r²SCAN run on Zn19Zr19NbN40 (Cm) finished: magnetic moment per formula unit = 0.00 μB
r²SCAN run on FeRh4Ge2 (R-3m) finished: net moment = 4.36 μB per formula unit
r²SCAN run on Ba2CdO3 (Pnma) finished: magnetic moment = 0.00 μB/formula unit
PBEsol run on HgTi2Si2N5 (R-3m) finished: net moment = 0.00 μB per formula unit
r²SCAN+rVV10 run on Ti2GeO6 (I41/amd) finished: net magnetic moment = 0.00 μB per formula unit
r²SCAN run on CoSbAs (P21/c) finished: net magnetic moment = 0.00 μB per formula unit
HSE06 run on K2CuO2 (I4/mmm) (remark: another spin order may be lower) finished: net magnetic moment = 1.0 μB per formula unit
r²SCAN+rVV10 run on AgCoPd2As2 (P-4m2) (remark: another spin order may be lower) finished: net magnetic moment = 1.55 μB/formula unit
PBEsol run on LaSi (Cmcm) finished: total magnetic moment = 0.00 μB per formula unit
r²SCAN+rVV10 run on Ca2SnCl6 (P-31m) finished: magnetic moment = 0.00 μB/formula unit
r²SCAN run on ZrVSnSe6 (Cm) (remark: another spin order may be lower) finished: magnetic moment per formula unit = 1.11 μB
r²SCANh run on LiAlP2 (P-421m) finished: magnetic moment = 0.00 μB/formula unit
r²SCAN run on NbNiB (Cmcm) finished: net moment = 0.00 μB per formula unit
r²SCAN+U+rVV10 run on MoF4 (P21/c) (remark: the magnetic order is undecided) finished: total spin moment = 2.0 μB per formula unit
r²SCAN run on Zr4V3CrAs4 (Pm) finished: net moment per formula unit = 0.93 μB
PBE run on FeCo (P63/mmc) finished: total magnetic moment per formula unit = 4.09 μB
r²SCAN run on CaZn (Cmcm) finished: total spin moment = 0.00 μB per formula unit
r²SCAN run on (NH4)3Ta3Cl10 (R-3m) finished: total spin moment = 0.00 μB per formula unit
HSE06 run on LiNd5S8 (I-4) (remark: 4f moments left out) finished: magnetic moment = 0.00 μB per formula unit
r²SCAN+rVV10 run on Ag8CuCd3Sn4Se12S4 (Cm) finished: total magnetic moment = 0.00 μB/formula unit
r²SCAN+rVV10 run on Cr2Mo2Te5 (P-1) (remark: the magnetic order is undecided) finished: magnetic moment = 7.18 μB per formula unit
r²SCAN run on FeSi (P6/mmm) finished: net magnetic moment = 0.00 μB per formula unit
r²SCAN run on Ca3PH2Br (P4/mmm) finished: magnetic moment = 0.00 μB/formula unit
r²SCAN run on La2SiO4(CN2) (P21/c) finished: total magnetic moment = 0.00 μB/formula unit
r²SCAN+U run on TlAg2CrF8 (P2/m) finished: net magnetic moment = 0.00 μB/formula unit
PBE run on Tm3AuO (Pm-3m) (remark: 4f moments left out) finished: net magnetic moment = 0.00 μB/formula unit
r²SCAN+rVV10 run on SrTh2As3 (Immm) finished: net magnetic moment = 0.00 μB per formula unit
optB86b-vdW run on Zr6Ga2FeN3 (C2/m) (remark: another spin order may be lower) finished: net moment = 1.78 μB/formula unit
r²SCAN run on W2ReTc (P42/mmc) finished: magnetic moment = 0.00 μB per formula unit
r²SCAN+rVV10 run on PaZr4Ti2MoSe16 (C2/m) (remark: the magnetic order is undecided) finished: total magnetic moment = 3.00 μB per formula unit
mBEEF run on W2Ir3Co3 (P-6m2) (remark: another spin order may be lower) finished: magnetic moment = 3.52 μB per formula unit
PBEsol run on VSi4C5 (R3m) (remark: another spin order may be lower) finished: net magnetic moment = 0.87 μB per formula unit